Q: What does r2SCAN+rVV10 give for Mo3SiAs3 in P63/m, no. 176?
A: The unit cell volume (14 atoms) is 269.4 Å³.

Task: estimate the PET-MAD-S 1.6 (machine-learned potential) result for InGa2Al3N6 (indium gallium aluminum nitride) in P31m, no. 157.
Answer: unit cell volume (12 atoms) 138.1 Å³

Q: What does r2SCAN+rVV10 give for Sn2TeI2 in R-3m, no. 166?
A: The unit cell volume (hexagonal axes) is 556.0 Å³ and the number of atoms in the cell is 15.

Q: What does r2SCAN meta-GGA give for HgTa2O6 (mercury tantalum oxide) in Pnma, no. 62?
A: The unit cell volume (36 atoms) is 478.4 Å³.

Q: What does PET-MAD-S 1.6 (machine-learned potential) give for NbZrTiN3 (niobium zirconium titanium nitride) in Fmm2, no. 42?
A: The unit cell volume is 263.0 Å³ and the number of atoms in the cell is 24.

Task: estimate the r2SCAN meta-GGA result for CsCN5 in P21/c, no. 14.
Answer: unit cell volume 459.8 Å³ and number of formula units Z 4

Q: What does GFN1-xTB (tight binding) give for ordered Zr0.5Ti0.5MoS4 in Cm, no. 8 (remark: doubtful: it relaxed to a cell whose proportions differ from the given one's by over 8%)?
A: The unit cell volume (24 atoms) is 440.5 Å³ and the volume per atom is 18.35 Å³.

Task: estimate the HSE06 hybrid DFT result for the V-Cr-Re compound V8CrRe in C2/m, no. 12 (remark: doubtful: it relaxed to a cell whose proportions differ from the given one's by over 8%).
Answer: unit cell volume 259.6 Å³ and number of formula units Z 2

Task: estimate the r2SCAN meta-GGA result for the Ni-Pd compound NiPd3 in P4/nmm, no. 129.
Answer: unit cell volume (8 atoms) 111.3 Å³

Q: What does DFT (PBEsol) give for LiRh3H8 (lithium rhodium hydride) in Pm-3m, no. 221?
A: The unit cell volume (12 atoms) is 79.68 Å³.

Task: estimate the DFT (PBE) result for ordered MgPbTe0.5Se1.5 in R3m, no. 160.
Answer: unit cell volume (hexagonal axes) 866.9 Å³ and number of atoms in the cell 24

Task: estimate the DFT (PBEsol) result for Rb2SeF4Br2 in I4/mmm, no. 139.
Answer: unit cell volume 463.2 Å³, number of atoms in the cell 18 and volume per atom 25.73 Å³

Task: estimate the r2SCAN meta-GGA result for the Zr-Ni-Ga compound Zr3NiGa3 in C2/m, no. 12.
Answer: unit cell volume 497.8 Å³ and number of atoms in the cell 28

Q: What does HSE06 hybrid DFT give for beta-SrCN2?
A: The unit cell volume (hexagonal axes) is 206.9 Å³, the number of atoms in the cell is 12 and the volume per atom is 17.24 Å³.

Q: What does PET-OMat-S (machine-learned potential) give for rhombohedral Bi?
A: The unit cell volume (hexagonal axes, 6 atoms) is 220.1 Å³.

Q: What does MACE-MPA-0 (machine-learned potential) give for PtPdSi2 (platinum palladium silicide) in P21/m, no. 11?
A: The unit cell volume (Z = 2) is 119.8 Å³ and the volume per atom is 14.98 Å³.